DFT results

Within r²SCAN, high-temperature Ru2Ge3 is found to have a unit-cell volume (20 atoms) of 305.6 Å³.
Within MACE-MPA-0 (machine-learned potential), tetragonal Cu2AuAsSe4 in I-42m, tetragonal is found to have a unit-cell volume of 376.0 Å³, a number of atoms in the cell of 16 and a volume per atom of 23.50 Å³.
rhombohedral TiNb2B6 in R-3m, rhombohedral was studied in PET-OMAD-S (machine-learned potential), where its unit-cell volume (hexagonal axes) equals 239.3 Å³ and its number of formula units Z equals 3.
monoclinic Cs4P2O7 in C2/m, monoclinic was studied in r²SCAN, where its unit-cell volume equals 527.8 Å³ and its number of atoms in the cell equals 26.